{"formula": "Pb₂PO₄I", "sg": "P2₁/c, monoclinic", "xc": "DFT-r2SCAN", "elastic shear modulus [GPa]": 15, "Young modulus [GPa]": 39}